Computed values

hafnium monohydride (HfH) (P4/nmm, No. 129)
functional: r2SCAN meta-GGA
magnetic moment: 0.00 μB/formula unit

sodium nickel silicide (Na2NiSi17) (Imma, No. 74)
functional: HSE06 hybrid DFT
magnetic moment: 0.00 μB/formula unit